Simulation summary

At the r2SCAN meta-GGA level, largely disordered Pt3Y in contact with HfO2, with 4.5 O/nm² at the interface (remark: a learned potential made the glass) shows a work function of the metal surface exposed by separating the interface of 3.825 eV.
According to TM, VSn2S2Se4 (Cm) has a net spin moment of 0.11 μB per atom.
According to r2SCAN meta-GGA, Y2ScSbO7 (Imma) (300 K) has an a-axis lattice thermal conductivity of a single 100 nm grain of 2.1 W/m·K, a lattice thermal conductivity along the b axis within a single 100 nm grain of 2.2 W/m·K and a κL ∥ c (within one 100 nm grain) of 1.9 W/m·K.
According to r2SCAN meta-GGA, CsPmCr2O8 (P-3m1) has an energy spacing of the two uppermost valence bands of 0.03 eV.
According to r2SCAN meta-GGA, In3AlN2As2 (Pmm2) has a density of states within about 0.2 eV of the Fermi energy of 0.134 states/eV per atom.
According to r2SCAN+rVV10, Rb6AlAs3 (P21/m) has an average volume per atom of 33.8 Å³ per atom.
According to PET-OMAD-S (machine-learned potential), K2MgCdSb2 (P-4m2) has a wavenumber of the lowest-lying optical phonon at the Brillouin zone centre (negative if imaginary) of 56.93 cm^-1, a directionally averaged lattice thermal conductivity κL at 300 K of 1.710 W/m·K, an in-plane (⊥ c) lattice thermal conductivity at 300 K of 2.162 W/m·K, a κph ∥ c at 300 K of 0.807 W/m·K and an isotopically pure lattice thermal conductivity κ_pure at 300 K, averaged over x, y and z of 1.724 W/m·K.
At the r2SCAN+U level, KVOF3 (Pnma) shows a vibrational Helmholtz free energy at 50 K of 55 meV/atom, a vibrational Helmholtz free energy at 100 K of 52 meV/atom, a vibrational Helmholtz free energy at 200 K of 39 meV/atom, a vibrational Helmholtz free energy at 298 K of 17 meV/atom, a vibrational Helmholtz free energy at 600 K of -88 meV/atom and a vibrational Helmholtz free energy at 1000 K of -284 meV/atom.
According to HSEsol, Ba2Pt3CuSn4 (P-4m2) (pressure: 1.5 GPa) has a calculated band gap of 0.00 eV.
According to r2SCAN+rVV10, La2SiTe (P63/mmc) has an occupied Te 5s band center relative to the Fermi level of -11.00 eV, an occupation n_5p per Te atom of 4.6 and an occupied Te 5p band center relative to the Fermi level of -2.72 eV.
According to MACE-MPA-0+D3(BJ) (machine-learned potential), SnPtSSe3 (Pm) has a G_VRH of 21.11 GPa, a Hill Young's modulus EH of 54.38 GPa and a Poisson's ratio (Hill) of 0.288.
At the r2SCAN meta-GGA level, CaAu6Al4 (P-6m2) shows a color coordinate L* of 86, an a* of 0.00, a CIELAB b* of 6 and a C* (CIELAB color) of 6.
At the vdW-DF2 level, Hg3Zn5S6Te2 (P3m1) (remark: doubtful: it includes the strain energy of another functional's geometry) shows a ΔEf of -0.41 eV per atom.
According to r2SCAN meta-GGA, La2Ir2Cu (Immm) has a lanthanum electric field gradient (Vzz) of 8.54 ×10²¹ V/m², a magnitude of CQ(La) of 42.5 MHz, a highest zero-field quadrupole resonance frequency of the La nuclei of 9.11 MHz, a copper electric field gradient (Vzz) of 7.64 ×10²¹ V/m² and a η of the EFG at Cu of 0.42.
At the PET-MAD-S 1.6 (machine-learned potential) level, Al3P2As (C2/m) (Immm-ordered) shows an average volume per atom of 16.9 Å³ per atom.
At the r2SCAN+U level, Mn4OF8 (Cc) shows an energy above the convex hull of 82 meV/atom and a ρ_calc of 3.62 g/cm3.
According to r2SCAN+rVV10, Rb5SrNbP4 (Cc) has a density-of-states mass of conduction electrons of 4.1 m0, a Nc at 300 K of 2e+20 cm^-3, an E_CB2 − E_CB1 of 0.42 eV, a mh* of 3.6 m0, a m*_DOS,h of 3.3 m0 and an effective valence band density of states (300 K) of 1.5e+20 cm^-3.
According to HSE06 hybrid DFT, Sn4S5 (I4/m) ((110)-plane biaxial strain: +2.4%, cell clamped out of plane) (remark: doubtful: the cells may differ in a second way, such as a distortion that only some of them made, so their differences needn't come from the stated change) has a density of states within about 0.2 eV of the Fermi energy of 0.124 states/eV per atom, a strain-induced change in total energy of -0.867 meV/atom and an average of the two in-plane principal stresses (tension taken as positive) of 1.257 GPa.
At the r2SCAN+U+rVV10 level, Rb3AgCo2Cl8 (P-3m1) shows a ΔEf of -1.50 eV per atom.
At the r2SCAN+rVV10 with HSE06 band edges level, a fluorine dopant on a selenium site in InSbSe (Pm) (Wyckoff site 1b, x = 0.08, y = 0.5, z = 0.81, growth conditions minimizing the defect formation energy) shows a formation energy (EF = Eg/2) of 1.28 eV.
According to r2SCAN shifted to the HSE06 gap, Y7O6F9 (C2) has a long-wavelength index of refraction of 1.73, a clamped-ion dielectric permittivity ε(∞) of 3.00, a 589 nm refractive index of 1.75, a Δn (long-wavelength limit) of 0.039, a birefringence at a wavelength of 589 nm of 0.042 and a νd of 61.
At the r2SCAN+rVV10 with HSE06 band edges level, hexagonal BN(0001) deposited on Bi2Te3(0001) shows a VBO (BN relative to Bi2Te3) of -1.61 eV and a CBO (BN relative to Bi2Te3) of 3.64 eV.
At the r2SCAN+U level, Ag4Ni3Sb2O10 (C2/m) (600 K) shows an a-axis lattice thermal conductivity of a single 100 nm grain of 3.9 W/m·K, a lattice thermal conductivity along the b axis within a single 100 nm grain of 3.4 W/m·K and a κL ∥ c (within one 100 nm grain) of 5.1 W/m·K.
According to r2SCAN+U, nickel orthoborate kotoite has a boron electric field gradient (Vzz) of 2.91 ×10²¹ V/m², a η of the EFG at B of 0.02, a magnitude of CQ(B) of 2.86 MHz and a highest zero-field quadrupole resonance frequency of the B nuclei of 1.43 MHz.
At the r2SCAN+rVV10 level, the (11-1) surface of As4Se2S3 (C2/c) (ending in Se over As) shows a Se surface-atom displacement along the outward normal, referenced to the slab center of -0.47 Å.
At the r2SCAN+rVV10 level, melt-quenched amorphous HfO2-ZrO2 (molar ratio 87:13) (remark: a learned potential made the glass; this method failed its lab check; its conductivities tend to be low) shows an Allen–Feldman thermal conductivity κAF at T = 600 K of 1.03 W/m·K.
At the r2SCAN meta-GGA level, Y2CuP2O (C2/m) shows a C44 of 38.1 GPa, a C55 of 37.4 GPa, a C66 of 68.6 GPa, a C15 of 4.1 GPa, a C25 of 0.2 GPa and a C35 of 10.4 GPa.
According to HSE06 hybrid DFT, the (11-20) surface of MgTi5 (P-6m2) (8.8 Å film) has a calculated band gap of 0.00 eV.
According to rVV10, copper iron selenide (P-4m2) (remark: not the ground state) has a wavenumber of the lowest-lying optical phonon at the Brillouin zone centre (negative if imaginary) of 103.8 cm^-1.
According to r2SCAN+U+rVV10, Rb2CuBr4 (P4/mmm) has a largest local spin moment inside an integration sphere of 0.45 μ_B.
At the r2SCAN meta-GGA level, MgAu3Sn (Pmmn) shows a DOS(EF) (with SOC) of 0.31 per eV per atom.
At the the study of a defect (r2SCAN, against HSE06's band edges) level, a nitrogen interstitial in Cd2GeSiP4 (I-4) shows a ΔHf of the defect at EF = E_VBM + Eg/2 in its most favorable growth limit of 3.02 eV and an interstitial E_f at EF = Eg/2 (elemental chemical potential) of 1.19 eV.